Calculated properties

## MgHfIrCu (F-43m)
r2SCAN meta-GGA results
CIELAB lightness L*: 69
a* coordinate in CIELAB color space: 3
yellowness (b*): 1
chroma in the CIE L*a*b* colour space: 3

## MnFeGe2 (P4/mmm), at the lattice parameters of MnFeSi2
PET-OMat-S (machine-learned potential) results
single-crystal elastic constant C44: 119.9 GPa
ν_VRH: 0.336
polycrystalline P-wave velocity: 6.915 km/s
transverse acoustic velocity v_T in polycrystalline form: 3.433 km/s
elastic Debye temperature θ_D: 519.9 K

## Cs2Ba (P6_3/mmc), (10-11)-oriented surface
r2SCAN+rVV10 results
surface energy σ: 0.16 J/m²

## Fm-3m Na2Se(111)/I4/mmm SrO2(001) junction
r2SCAN+rVV10 results
W_sep: 0.331 J/m²
closest atomic contact across the interface: 2.46 Å
interface dipole potential step ΔV: -0.117 eV

## Hf2Ti2N3 (C2/m)
r2SCAN meta-GGA results
ΔH_f: -1.77 eV atom⁻¹

## CaAuAs (Amm2)
TM results
electronic density of states near the Fermi level (within about 0.4 eV): 0.263 states/eV per atom

## PbGeSi3 (Imm2), at the lattice parameters of SnGeSi3
r2SCAN meta-GGA results
remark: doubtful: the gap is so narrow that the bands may be crossed or inverted
calculated lowest direct band-gap energy E_dir: 0.505 eV

## Fe2Pt (C2/m)
DFT (PBEsol) results
largest single-site spin moment (m_max): 2.809 μ_B

## Li4AmSb2 (R-3m), 121Sb Mössbauer spectrum
r2SCAN meta-GGA results
Sb isomer shift δ (vs. InSb): 1.80 mm/s
Sb Mössbauer quadrupole coupling constant e²qQ: -1.16 mm/s
electric field gradient (EFG) V_zz at antimony nuclei: 2.65 ×10²¹ V/m²
EFG asymmetry parameter η at the Sb site: 0.00

## Yb4OF6 (P4_2/nmc)
r2SCAN meta-GGA results
bulk elastic modulus: 91 GPa

## InGaPAs (Pmm2), -0.8% biaxial strain in the (001) plane
DFT (PBEsol) results
orientationally averaged effective hole mass (harmonic average): 0.071 m₀
strain energy: 1.022 meV per atom
average in-plane stress (tensile positive): -0.816 GPa

## Pd2TiIn (P4/mmm)
r2SCAN meta-GGA results
average imaginary part of the interband relative permittivity (800–2500 nm): 27

## Ba4Sn2O (P2_1/m)
HSE06+SOC results
zero-doping Seebeck coefficient at 300 K in the third most conductive principal direction: -19 uV/K
zero-doping Seebeck coefficient at 600 K in the third most conductive principal direction: -65 uV/K
zero-doping Seebeck coefficient at 900 K in the third most conductive principal direction: -93 uV/K

## Li2C5O5·2H2O (C2/c)
r2SCAN+rVV10 shifted to the HSE06 gap results
long-wavelength index of refraction: 1.98
optical dielectric constant: 3.93
refractive index n (λ = 589 nm): 2.30
double refraction at long wavelengths: 0.667
birefringence Δn at 589 nm: 1.048
direct optical absorption onset E_onset at 1 μm⁻¹: 2.59 eV

## Nb4W (I4/m), +1.5% biaxial strain parallel to (001)
HSE06 hybrid DFT results
electronic density of states near the Fermi level (within about 0.2 eV): 0.946 states/eV per atom
strain energy: 3.943 meV per atom
average in-plane stress (tensile positive): 1.843 GPa

## FeNiRhGa (F-43m)
r2SCAN meta-GGA results
Bader partial charge averaged over Fe sites: 0.61 e
Bader partial charge averaged over Ni sites: -0.20 e
Bader partial charge averaged over Rh sites: -0.83 e
Bader partial charge averaged over Ga sites: 0.42 e